First-principles data

Compound & Space group & System & Functional & Remark & Result \\
\hline
GdCoGa5 & P4/mmm & - & r2SCAN+DMFT at 600 K with a fixed double counting, paramagnetic & - & paramagnetic DMFT band gap 0.0 eV; DMFT mass enhancement 1/Z 1.10; γ per formula unit (DMFT) 4.8 mJ/(mol K²); largest instantaneous local magnetic moment along one axis from DMFT 1.38 μB; largest dynamically screened local magnetic moment along a single axis in the paramagnetic phase (DMFT) 0.10 μB \\
Fe$_{2}$Pd$_{3}$Si & No. 123 & double counting: fixed, bands: r2scan, kelvin: 600 & r2SCAN+DMFT at 600 K with a fixed double counting, paramagnetic & - & paramagnetic DMFT band gap 0.0 eV; largest dynamically screened local magnetic moment along a single axis in the paramagnetic phase (DMFT) 2.75 μB; largest instantaneous local magnetic moment along one axis from DMFT 2.89 μB \\
Nd$_{3}$Ni$_{2}$Al$_{5}$ & No. 127 & double counting: fixed, bands: pbesol, kelvin: 600 & PBEsol+DMFT at 600 K with a fixed double counting, paramagnetic & 4f levels left out; 4f moments left out & paramagnetic DMFT band gap 0.0 eV; DMFT mass enhancement 1/Z 1.07; γ per formula unit (DMFT) 6.8 mJ/(mol K²); largest dynamically screened local magnetic moment along a single axis in the paramagnetic phase (DMFT) 0.03 μB; largest instantaneous local magnetic moment along one axis from DMFT 1.00 μB \\
VAu$_{4}$ & No. 87 & double counting: fixed, bands: pbesol, kelvin: 600 & PBEsol+DMFT at 600 K with a fixed double counting, paramagnetic & - & paramagnetic DMFT band gap 0.0 eV; largest dynamically screened local magnetic moment along a single axis in the paramagnetic phase (DMFT) 2.76 μB; largest instantaneous local magnetic moment along one axis from DMFT 3.09 μB \\
MoCrGa$_{8}$ & No. 221 & double counting: fixed, bands: pbesol, kelvin: 600 & PBEsol+DMFT at 600 K with a fixed double counting, paramagnetic & - & paramagnetic DMFT band gap 0.0 eV; DMFT mass enhancement 1/Z 1.11; γ per formula unit (DMFT) 1.9 mJ/(mol K²); long-time local moment from DMFT 0.12 μB; instantaneous local moment from dynamical mean-field theory 1.92 μB \\
Pd9Pb & Cmmm & double counting: fixed, bands: r2scan, kelvin: 600 & r2SCAN+DMFT at 600 K with a fixed double counting, paramagnetic & - & paramagnetic DMFT band gap 0.0 eV; DMFT mass enhancement 1/Z 1.20; largest dynamically screened local magnetic moment along a single axis in the paramagnetic phase (DMFT) 0.10 μB; largest instantaneous local magnetic moment along one axis from DMFT 0.68 μB \\
Ti$_{3}$MnFe$_{4}$Co$_{4}$AlSi$_{3}$ & No. 225 & double counting: fixed, kelvin: 600 & r2SCAN+DMFT at 600 K with a fixed double counting, paramagnetic & - & paramagnetic DMFT band gap 0.0 eV; largest dynamically screened local magnetic moment along a single axis in the paramagnetic phase (DMFT) 2.90 μB; largest instantaneous local magnetic moment along one axis from DMFT 3.17 μB \\
Sr$_{7}$Sc$_{2}$Hf$_{4}$V$_{2}$As$_{2}$O$_{17}$ & No. 139 & double counting: following, bands: pbesol, kelvin: 600 & PBEsol+DMFT at 600 K, paramagnetic & - & paramagnetic DMFT band gap 0.0 eV; long-time local moment from DMFT 1.57 μB; instantaneous local moment from dynamical mean-field theory 2.37 μB \\
MnFe$_{7}$ & No. 225 & - & r2SCAN+DMFT at 600 K with a fixed double counting, paramagnetic & - & paramagnetic DMFT band gap 0.0 eV; largest instantaneous local magnetic moment along one axis from DMFT 2.91 μB; long-time local moment from DMFT 2.22 μB \\
Mo$_{3}$Fe$_{2}$ & No. 83 & double counting: fixed, bands: r2scan, kelvin: 600 & r2SCAN+DMFT at 600 K with a fixed double counting, paramagnetic & - & paramagnetic DMFT band gap 0.0 eV \\
TiVN$_{2}$ & No. 141 & - & PBEsol+DMFT at 600 K with a fixed double counting, paramagnetic & - & paramagnetic DMFT band gap 0.0 eV; DMFT mass enhancement 1/Z 1.89; γ per formula unit (DMFT) 12.5 mJ/(mol K²); largest instantaneous local magnetic moment along one axis from DMFT 1.91 μB; largest dynamically screened local magnetic moment along a single axis in the paramagnetic phase (DMFT) 0.83 μB \\
TiNiPt$_{6}$ & No. 123 & - & r2SCAN+DMFT at 600 K with a fixed double counting, paramagnetic & - & paramagnetic DMFT band gap 0.0 eV; DMFT mass enhancement 1/Z 1.32; γ per formula unit (DMFT) 23.4 mJ/(mol K²); largest instantaneous local magnetic moment along one axis from DMFT 1.53 μB; largest dynamically screened local magnetic moment along a single axis in the paramagnetic phase (DMFT) 0.43 μB \\
TiNbFe$_{4}$ & No. 164 & double counting: fixed, kelvin: 600 & r2SCAN+DMFT at 600 K with a fixed double counting, paramagnetic & - & paramagnetic DMFT band gap 0.0 eV \\
NaCoC & Cmce & double counting: fixed, kelvin: 600 & r2SCAN+DMFT at 600 K with a fixed double counting, paramagnetic & - & paramagnetic DMFT band gap 0.0 eV; DMFT mass enhancement 1/Z 1.21 \\
TiMn$_{2}$ Laves phase & - & - & PBEsol+DMFT at 600 K with a fixed double counting, paramagnetic & - & paramagnetic DMFT band gap 0.0 eV; DMFT mass enhancement 1/Z 1.94; γ per formula unit (DMFT) 25.3 mJ/(mol K²); largest instantaneous local magnetic moment along one axis from DMFT 2.34 μB; largest dynamically screened local magnetic moment along a single axis in the paramagnetic phase (DMFT) 1.02 μB \\
L10 TiGa & - & double counting: fixed, bands: r2scan, kelvin: 600 & r2SCAN+DMFT at 600 K with a fixed double counting, paramagnetic & - & paramagnetic DMFT band gap 0.0 eV; DMFT mass enhancement 1/Z 1.24; largest dynamically screened local magnetic moment along a single axis in the paramagnetic phase (DMFT) 0.17 μB; largest instantaneous local magnetic moment along one axis from DMFT 1.58 μB \\
Hf2Mn2Fe2Si5 & Ibam & double counting: fixed, kelvin: 600 & PBEsol+DMFT at 600 K with a fixed double counting, paramagnetic & - & paramagnetic DMFT band gap 0.0 eV; DMFT mass enhancement 1/Z 1.80; γ per formula unit (DMFT) 36.5 mJ/(mol K²); largest dynamically screened local magnetic moment along a single axis in the paramagnetic phase (DMFT) 0.87 μB; largest instantaneous local magnetic moment along one axis from DMFT 2.16 μB \\
Sr$_{7}$LaTi$_{6}$V$_{2}$N$_{16}$ & No. 99 & double counting: fixed, bands: pbesol, kelvin: 600 & PBEsol+DMFT at 600 K with a fixed double counting, paramagnetic & - & paramagnetic DMFT band gap 0.0 eV; DMFT mass enhancement 1/Z 2.45; γ per formula unit (DMFT) 46.3 mJ/(mol K²); largest dynamically screened local magnetic moment along a single axis in the paramagnetic phase (DMFT) 0.77 μB; largest instantaneous local magnetic moment along one axis from DMFT 1.72 μB \\
TiV$_{2}$C$_{2}$ & No. 71 & - & r2SCAN+DMFT at 600 K with a fixed double counting, paramagnetic & - & paramagnetic DMFT band gap 0.0 eV; DMFT mass enhancement 1/Z 1.20; instantaneous local moment from dynamical mean-field theory 1.736 μB; long-time local moment from DMFT 0.10 μB \\
Co2Pt & P-3m1 & double counting: fixed, kelvin: 600 & PBEsol+DMFT at 600 K with a fixed double counting, paramagnetic & - & paramagnetic DMFT band gap 0.0 eV; DMFT mass enhancement 1/Z 2.60; γ per formula unit (DMFT) 57.0 mJ/(mol K²); largest dynamically screened local magnetic moment along a single axis in the paramagnetic phase (DMFT) 1.10 μB; largest instantaneous local magnetic moment along one axis from DMFT 1.73 μB \\
Cr$_{2}$NiIr$_{3}$ & No. 189 & double counting: fixed, bands: pbesol, kelvin: 600 & PBEsol+DMFT at 600 K with a fixed double counting, paramagnetic & - & paramagnetic DMFT band gap 0.0 eV; DMFT mass enhancement 1/Z 1.60; γ per formula unit (DMFT) 29.8 mJ/(mol K²); largest dynamically screened local magnetic moment along a single axis in the paramagnetic phase (DMFT) 0.83 μB; largest instantaneous local magnetic moment along one axis from DMFT 2.29 μB \\
Fe6CoGe & R-3m & - & PBEsol+DMFT at 600 K with a fixed double counting, paramagnetic & - & paramagnetic DMFT band gap 0.0 eV; largest instantaneous local magnetic moment along one axis from DMFT 2.56 μB; largest dynamically screened local magnetic moment along a single axis in the paramagnetic phase (DMFT) 2.23 μB \\
LuRu$_{2}$Si$_{2}$ & No. 139 & double counting: fixed, kelvin: 600 & PBEsol+DMFT at 600 K with a fixed double counting, paramagnetic & - & paramagnetic DMFT band gap 0.0 eV; DMFT mass enhancement 1/Z 1.10; γ per formula unit (DMFT) 5.6 mJ/(mol K²); largest dynamically screened local magnetic moment along a single axis in the paramagnetic phase (DMFT) 0.00 μB; largest instantaneous local magnetic moment along one axis from DMFT 1.41 μB \\
NbV2Mn4Ga & I4/mmm & double counting: fixed, kelvin: 600 & PBEsol+DMFT at 600 K with a fixed double counting, paramagnetic & - & paramagnetic DMFT band gap 0.0 eV; DMFT mass enhancement 1/Z 2.00; γ per formula unit (DMFT) 62.7 mJ/(mol K²); largest dynamically screened local magnetic moment along a single axis in the paramagnetic phase (DMFT) 0.80 μB; largest instantaneous local magnetic moment along one axis from DMFT 2.18 μB \\